{"compound": "I-copper tungsten sulfide", "method": "r2SCAN + spin-orbit coupling", "Seebeck coefficient at zero doping and 900 K with 1/τ(E) ∝ DOS(E) [μV K⁻¹]": 324}
{"compound": "LaYCu2O2Te2", "space_group": "P4mm", "method": "HSE06 + spin-orbit coupling", "Seebeck coefficient at zero doping and 900 K with 1/τ(E) ∝ DOS(E) [μV K⁻¹]": 468}
{"compound": "type-II clathrate Ge", "space_group": "Fd-3m", "method": "HSE06", "Seebeck coefficient at zero doping and 900 K with 1/τ(E) ∝ DOS(E) [μV K⁻¹]": -804}
{"compound": "InGa5As4", "space_group": "R3m", "method": "HSE06 + spin-orbit coupling", "Seebeck coefficient at zero doping and 300 K with 1/τ(E) ∝ DOS(E) [μV K⁻¹]": -30, "Seebeck coefficient at zero doping and 600 K with 1/τ(E) ∝ DOS(E) [μV K⁻¹]": -45, "Seebeck coefficient at zero doping and 900 K with 1/τ(E) ∝ DOS(E) [μV K⁻¹]": -49}
{"compound": "Sr3Zn2P4", "space_group": "C2/m", "method": "r2SCAN + spin-orbit coupling", "remark": "The undoped crystal's own electrons and holes change the coefficient by 10 μV/K or more up to 10²⁰ per cm³ at 300 K, up to 10²⁰ at 600 K and up to 10²⁰ at 900 K, and the second set's often at heavier doping and lower temperature too. Those values, of which some even have their sign reversed, hang on the overlap, and on giving electrons and holes the same relaxation time. r2SCAN can close a real gap. HSE06 gives these bands a gap of 0.26 eV", "Seebeck coefficient at zero doping and 300 K with 1/τ(E) ∝ DOS(E) [μV K⁻¹]": 17, "Seebeck coefficient at zero doping and 600 K with 1/τ(E) ∝ DOS(E) [μV K⁻¹]": 3, "Seebeck coefficient at zero doping and 900 K with 1/τ(E) ∝ DOS(E) [μV K⁻¹]": -6}
{"compound": "rock-salt lutetium bismuthide", "method": "HSE06 + spin-orbit coupling", "Seebeck coefficient at zero doping and 300 K with 1/τ(E) ∝ DOS(E) [μV K⁻¹]": -1, "Seebeck coefficient at zero doping and 600 K with 1/τ(E) ∝ DOS(E) [μV K⁻¹]": -3, "Seebeck coefficient at zero doping and 900 K with 1/τ(E) ∝ DOS(E) [μV K⁻¹]": -3}
{"compound": "AgBi2Se3Cl", "space_group": "P21/m", "method": "HSE06 + spin-orbit coupling", "Seebeck coefficient at zero doping and 600 K with 1/τ(E) ∝ DOS(E) [μV K⁻¹]": -596, "Seebeck coefficient at zero doping and 900 K with 1/τ(E) ∝ DOS(E) [μV K⁻¹]": -358}
{"compound": "CaCd2P2", "space_group": "P-3m1", "method": "r2SCAN + spin-orbit coupling", "Seebeck coefficient at zero doping and 900 K with 1/τ(E) ∝ DOS(E) [μV K⁻¹]": -596}
{"compound": "niobium oxide diiodide", "space_group": "C2", "method": "HSE06 + spin-orbit coupling", "Seebeck coefficient at zero doping and 900 K with 1/τ(E) ∝ DOS(E) [μV K⁻¹]": -745}
{"compound": "Ag2BeSnS4", "space_group": "I-42m", "method": "HSE06 + spin-orbit coupling", "Seebeck coefficient at zero doping and 900 K with 1/τ(E) ∝ DOS(E) [μV K⁻¹]": -791}
{"compound": "AgBiSeS", "space_group": "P63mc", "method": "HSE06 + spin-orbit coupling", "Seebeck coefficient at zero doping and 600 K with 1/τ(E) ∝ DOS(E) [μV K⁻¹]": -679, "Seebeck coefficient at zero doping and 900 K with 1/τ(E) ∝ DOS(E) [μV K⁻¹]": -442}
{"compound": "BiRuTe", "space_group": "P21/c", "method": "HSE06 + spin-orbit coupling", "Seebeck coefficient at zero doping and 600 K with 1/τ(E) ∝ DOS(E) [μV K⁻¹]": 102, "Seebeck coefficient at zero doping and 900 K with 1/τ(E) ∝ DOS(E) [μV K⁻¹]": 114}
{"compound": "ordered ZnGe0.5Si0.5As2", "space_group": "I-42m", "method": "r2SCAN + spin-orbit coupling", "remark": "The undoped crystal's own electrons and holes change the coefficient by 10 μV/K or more up to 10¹⁹ per cm³ at 300 K, up to 10²⁰ at 600 K and up to 10²⁰ at 900 K, and the second set's often at heavier doping and lower temperature too. Those values, of which some even have their sign reversed, hang on the overlap, and on giving electrons and holes the same relaxation time. r2SCAN can close a real gap. HSE06 gives these bands a gap of 0.35 eV", "Seebeck coefficient at zero doping and 300 K with 1/τ(E) ∝ DOS(E) [μV K⁻¹]": -86, "Seebeck coefficient at zero doping and 600 K with 1/τ(E) ∝ DOS(E) [μV K⁻¹]": -93, "Seebeck coefficient at zero doping and 900 K with 1/τ(E) ∝ DOS(E) [μV K⁻¹]": -86}
{"compound": "Zr2Be17", "space_group": "R-3m", "method": "r2SCAN + spin-orbit coupling", "remark": "The undoped crystal's own electrons and holes change the coefficient by 10 μV/K or more up to 10²¹ per cm³ at 300 K, up to 10²¹ at 600 K and up to 10²¹ at 900 K, and the second set's often at heavier doping and lower temperature too. Those values hang on the overlap, and on giving electrons and holes the same relaxation time", "Seebeck coefficient at zero doping and 300 K with 1/τ(E) ∝ DOS(E) [μV K⁻¹]": 0, "Seebeck coefficient at zero doping and 600 K with 1/τ(E) ∝ DOS(E) [μV K⁻¹]": 5, "Seebeck coefficient at zero doping and 900 K with 1/τ(E) ∝ DOS(E) [μV K⁻¹]": 5}
{"compound": "CaMgIn4S8", "space_group": "R3m", "method": "r2SCAN + spin-orbit coupling", "remark": "The undoped crystal's own electrons and holes change the coefficient by 10 μV/K or more up to 10¹⁸ per cm³ at 900 K, and the second set's often at heavier doping and lower temperature too. Those values hang on the gap, and on giving electrons and holes the same relaxation time. r2SCAN usually makes a gap too narrow. HSE06 gives these bands a gap of 1.52 eV", "Seebeck coefficient at zero doping and 600 K with 1/τ(E) ∝ DOS(E) [μV K⁻¹]": -864, "Seebeck coefficient at zero doping and 900 K with 1/τ(E) ∝ DOS(E) [μV K⁻¹]": -541}
{"compound": "InAlSb2", "space_group": "R3m", "method": "HSE06 + spin-orbit coupling", "Seebeck coefficient at zero doping and 600 K with 1/τ(E) ∝ DOS(E) [μV K⁻¹]": -542, "Seebeck coefficient at zero doping and 900 K with 1/τ(E) ∝ DOS(E) [μV K⁻¹]": -302}
{"compound": "palladium diselenide", "space_group": "C2/c", "method": "HSE06 + spin-orbit coupling", "Seebeck coefficient at zero doping and 600 K with 1/τ(E) ∝ DOS(E) [μV K⁻¹]": -550, "Seebeck coefficient at zero doping and 900 K with 1/τ(E) ∝ DOS(E) [μV K⁻¹]": -382}
{"compound": "MgZnPtO4", "space_group": "Imma", "method": "r2SCAN + spin-orbit coupling", "Seebeck coefficient at zero doping and 900 K with 1/τ(E) ∝ DOS(E) [μV K⁻¹]": -724}
{"compound": "La2OTe2", "space_group": "Ibam", "method": "HSE06 + spin-orbit coupling", "Seebeck coefficient at zero doping and 300 K with 1/τ(E) ∝ DOS(E) [μV K⁻¹]": -137, "Seebeck coefficient at zero doping and 600 K with 1/τ(E) ∝ DOS(E) [μV K⁻¹]": -147, "Seebeck coefficient at zero doping and 900 K with 1/τ(E) ∝ DOS(E) [μV K⁻¹]": -155}
{"compound": "HgCdTe2", "space_group": "Cm", "method": "HSE06 + spin-orbit coupling", "Seebeck coefficient at zero doping and 300 K with 1/τ(E) ∝ DOS(E) [μV K⁻¹]": -746, "Seebeck coefficient at zero doping and 600 K with 1/τ(E) ∝ DOS(E) [μV K⁻¹]": -360, "Seebeck coefficient at zero doping and 900 K with 1/τ(E) ∝ DOS(E) [μV K⁻¹]": -235}
{"compound": "Nb3TeCl7", "space_group": "P-3m1", "method": "r2SCAN + spin-orbit coupling", "remark": "The undoped crystal's own electrons and holes change the coefficient by 10 μV/K or more up to 10¹⁸ per cm³ at 600 K and up to 10²⁰ at 900 K, and the second set's often at heavier doping and lower temperature too. Those values, of which some even have their sign reversed, hang on the gap, and on giving electrons and holes the same relaxation time. r2SCAN usually makes a gap too narrow. HSE06 gives these bands a gap of 1.57 eV; The holes are so heavy that they may hop rather than move in bands, which the calculation assumes", "Seebeck coefficient at zero doping and 900 K with 1/τ(E) ∝ DOS(E) [μV K⁻¹]": -207}
{"compound": "thallium bismuth telluride", "space_group": "R-3m", "method": "r2SCAN + spin-orbit coupling", "remark": "The undoped crystal's own electrons and holes change the coefficient by 10 μV/K or more up to 10¹⁹ per cm³ at 300 K, up to 10¹⁹ at 600 K and up to 10²⁰ at 900 K, and the second set's often at heavier doping and lower temperature too. Those values, of which some even have their sign reversed, hang on the gap, and on giving electrons and holes the same relaxation time. r2SCAN usually makes a gap too narrow. HSE06 gives these bands a gap of 0.05 eV", "Seebeck coefficient at zero doping and 300 K with 1/τ(E) ∝ DOS(E) [μV K⁻¹]": 4, "Seebeck coefficient at zero doping and 600 K with 1/τ(E) ∝ DOS(E) [μV K⁻¹]": -14, "Seebeck coefficient at zero doping and 900 K with 1/τ(E) ∝ DOS(E) [μV K⁻¹]": -22}
{"compound": "B1 yttrium nitride", "method": "HSE06 + spin-orbit coupling", "Seebeck coefficient at zero doping and 600 K with 1/τ(E) ∝ DOS(E) [μV K⁻¹]": -642, "Seebeck coefficient at zero doping and 900 K with 1/τ(E) ∝ DOS(E) [μV K⁻¹]": -473}
{"compound": "Cu2HgSnSeS3", "space_group": "Cm", "method": "r2SCAN + spin-orbit coupling", "remark": "The undoped crystal's own electrons and holes change the coefficient by 10 μV/K or more up to 10¹⁹ per cm³ at 300 K, up to 10²⁰ at 600 K and up to 10²⁰ at 900 K, and the second set's often at heavier doping and lower temperature too. Those values, of which some even have their sign reversed, hang on the gap, and on giving electrons and holes the same relaxation time. r2SCAN usually makes a gap too narrow. HSE06 gives these bands a gap of 0.62 eV", "Seebeck coefficient at zero doping and 300 K with 1/τ(E) ∝ DOS(E) [μV K⁻¹]": -70, "Seebeck coefficient at zero doping and 600 K with 1/τ(E) ∝ DOS(E) [μV K⁻¹]": -48, "Seebeck coefficient at zero doping and 900 K with 1/τ(E) ∝ DOS(E) [μV K⁻¹]": -38}